Simulation summary

## VWFe2 (1 1 0) (P4/mmm, #123), d_slab = 5.8 Å
PBEsol+DMFT results
electronic specific-heat coefficient γ: 18.416 mJ/(mol K²)

## ZrVO4F (C2/m, #12)
r2SCAN meta-GGA results
Cv(50 K): 19.6 J/(mol K)
Cv(100 K): 56.7 J/(mol K)
Cv(200 K): 105.7 J/(mol K)
Cv(298 K): 130.2 J/(mol K)
Cv(600 K): 158.9 J/(mol K)
Cv(1000 K): 168.7 J/(mol K)

## K17CuC18O18N18 (C2, #5)
a learned potential, harmonic, at constant volume, without any electrons' part, on a structure that the potential relaxed and DFT didn't results
harmonic vibrational heat capacity at T = 298 K using a machine-learning force field (MLFF): 1087 J/(mol K)

## BaLuO2H (P31, #144)
a learned potential, harmonic, on a structure that the potential relaxed and DFT didn't results
ω_upper/ω_lower of the lowest phonon gap (MLIP, 1 if none): 1.22
ZPE (MLIP): 68.7 meV per atom
vibrational contribution to the entropy at T = 298 K (ML potential): 127.5 J/(mol K)

## La2AuGa2 (C2/m, #12)
r2SCAN meta-GGA results
energy above hull (E_hull): 64 meV per atom
E_coh: 4.18 eV/atom
total density of states (TDOS) at EF: 0.69 per eV per atom
band-structure Sommerfeld coefficient γ_band: 8.05 mJ/(mol K²)
mass density: 8.01 g/cm^3
formation energy per atom including spin-orbit coupling: -0.803 eV/atom

## Cs3Mn2I8 (R-3m, #166)
r2SCAN+U+rVV10 results
energy above hull (E_hull): 76 meV per atom
total density of states (TDOS) at EF: 0.54 per eV per atom
band-structure Sommerfeld coefficient γ_band: 16.4 mJ/(mol K²)
mass density: 4.23 g/cm^3
formation energy per atom including spin-orbit coupling: -1.169 eV/atom

## CuScZrSe4 (Imma)
r2SCAN meta-GGA results
vibrational entropy at 50 K: 28.0 J/(mol K)
vibrational entropy at 100 K: 88.9 J/(mol K)
vibrational entropy at 200 K: 186.2 J/(mol K)
vibrational entropy at 298 K: 250.6 J/(mol K)
vibrational entropy at 600 K: 369.6 J/(mol K)
vibrational entropy at 1000 K: 457.8 J/(mol K)

## Sr3IrIn3Ge2 (P-62m)
r2SCAN meta-GGA results
energy above hull (E_hull): 94 meV per atom
E_coh: 3.63 eV/atom
total density of states (TDOS) at EF: 0.70 per eV per atom
band-structure Sommerfeld coefficient γ_band: 14.85 mJ/(mol K²)
mass density: 6.95 g/cm^3
formation energy per atom including spin-orbit coupling: -0.575 eV/atom

## Y5Sn (Cmmm, #65)
r2SCAN meta-GGA results
energy above hull (E_hull): 114 meV per atom
E_coh: 4.25 eV/atom
total density of states (TDOS) at EF: 0.97 per eV per atom
band-structure Sommerfeld coefficient γ_band: 13.68 mJ/(mol K²)
mass density: 5.14 g/cm^3
formation energy per atom including spin-orbit coupling: -0.271 eV/atom

## rhombohedral graphite (C) (R-3m, #166)
r2SCAN+rVV10 results
Cv(50 K): 0.5 J/(mol K)
Cv(100 K): 1.7 J/(mol K)
Cv(200 K): 4.9 J/(mol K)
Cv(298 K): 8.4 J/(mol K)
Cv(600 K): 16.4 J/(mol K)
Cv(1000 K): 21.0 J/(mol K)
measured: C (diamond, Fd-3m): heat capacity 6.25 J/(mol K)

## AgZn4 (Immm, #71)
r2SCAN meta-GGA results
energy above hull (E_hull): 37 meV per atom
E_coh: 1.75 eV/atom
total density of states (TDOS) at EF: 0.24 per eV per atom
band-structure Sommerfeld coefficient γ_band: 2.80 mJ/(mol K²)
mass density: 8.29 g/cm^3

## PtNi4 (I4/m)
PBEsol+DMFT results
electronic specific-heat coefficient γ: 72.70 mJ/(mol K²)

## NiB4 (R-3m), +2% biaxial strain in the (0001) plane
PBEsol+DMFT results
electronic specific-heat coefficient γ: 2.055 mJ/(mol K²)

## Hf4RuRh3 (I4/mmm, #139)
r2SCAN meta-GGA results
energy above hull (E_hull): 60 meV per atom
E_coh: 6.87 eV/atom
total density of states (TDOS) at EF: 0.70 per eV per atom
band-structure Sommerfeld coefficient γ_band: 13.28 mJ/(mol K²)
mass density: 13.62 g/cm^3
formation energy per atom including spin-orbit coupling: -0.873 eV/atom

## NaP2TeO8 (C2/m, #12)
r2SCAN meta-GGA results
energy above hull (E_hull): 79 meV per atom
E_coh: 4.61 eV/atom
total density of states (TDOS) at EF: 0.16 per eV per atom
band-structure Sommerfeld coefficient γ_band: 4.6 mJ/(mol K²)
mass density: 3.54 g/cm^3
formation energy per atom including spin-orbit coupling: -1.868 eV/atom

## KLi2BO3 (Pnma, #62)
r2SCAN meta-GGA results
Cv(50 K): 23.1 J/(mol K)
Cv(100 K): 51.8 J/(mol K)
Cv(200 K): 92.4 J/(mol K)
Cv(298 K): 117.6 J/(mol K)
Cv(600 K): 151.9 J/(mol K)
Cv(1000 K): 165.2 J/(mol K)

## SrMnSi2O6 (C2/c, #15)
r2SCAN+U results
vibrational entropy at 50 K: 10 J/(mol K)
vibrational entropy at 100 K: 41 J/(mol K)
vibrational entropy at 200 K: 111 J/(mol K)
vibrational entropy at 298 K: 173 J/(mol K)
vibrational entropy at 600 K: 312 J/(mol K)
vibrational entropy at 1000 K: 430 J/(mol K)

## TiNi2Pd3 (Cmmm, #65)
r2SCAN meta-GGA results
energy above hull (E_hull): 95 meV per atom
E_coh: 4.73 eV/atom
total density of states (TDOS) at EF: 0.79 per eV per atom
band-structure Sommerfeld coefficient γ_band: 11.16 mJ/(mol K²)
mass density: 9.97 g/cm^3

## ordered Sn0.25Si0.75O2 (P2/m, #10)
PET-OMAD-S (machine-learned potential) results
frequency of the lowest Γ-point optical mode (negative values denote imaginary frequencies): 173.3 cm⁻¹
average linear CTE at 300 K: 4.285 10⁻⁶/K
Grüneisen parameter at 300 K: 1.121
isobaric heat capacity at 300 K: 47.34 J/(mol K)
S at 298.15 K: 34.59 J/(mol K)

## SrNi2V2O8 (I41cd, #110)
r2SCAN+U results
vibrational entropy at 50 K: 16 J/(mol K)
vibrational entropy at 100 K: 62 J/(mol K)
vibrational entropy at 200 K: 166 J/(mol K)
vibrational entropy at 298 K: 255 J/(mol K)
vibrational entropy at 600 K: 446 J/(mol K)
vibrational entropy at 1000 K: 602 J/(mol K)

## Ag3Bi3AlS8 (R-3m, #166)
r2SCAN meta-GGA results
energy above hull (E_hull): 58 meV per atom
E_coh: 3.27 eV/atom
total density of states (TDOS) at EF: 0.29 per eV per atom
band-structure Sommerfeld coefficient γ_band: 10.3 mJ/(mol K²)
mass density: 6.13 g/cm^3
formation energy per atom including spin-orbit coupling: -0.368 eV/atom

## SrIrSn5 (P4/mmm, #123)
r2SCAN meta-GGA results
energy above hull (E_hull): 101 meV per atom
E_coh: 3.89 eV/atom
total density of states (TDOS) at EF: 0.30 per eV per atom
band-structure Sommerfeld coefficient γ_band: 4.90 mJ/(mol K²)
mass density: 8.23 g/cm^3
formation energy per atom including spin-orbit coupling: -0.280 eV/atom

## K2Cu3ZnF12 (R-3m, #166)
r2SCAN meta-GGA results
energy above hull (E_hull): 5 meV per atom
E_coh: 3.62 eV/atom
total density of states (TDOS) at EF: 0.24 per eV per atom
band-structure Sommerfeld coefficient γ_band: 10.1 mJ/(mol K²)
mass density: 3.62 g/cm^3

## B4C (Cm, #8)
r2SCAN meta-GGA results
vibrational entropy at 50 K: 0.0 J/(mol K)
vibrational entropy at 100 K: 1.5 J/(mol K)
vibrational entropy at 200 K: 10.5 J/(mol K)
vibrational entropy at 298 K: 25.5 J/(mol K)
vibrational entropy at 600 K: 77.5 J/(mol K)
vibrational entropy at 1000 K: 131.0 J/(mol K)
measured: B4C (hexagonal, R-3m): standard entropy 27.1 J/(mol K) (298 K)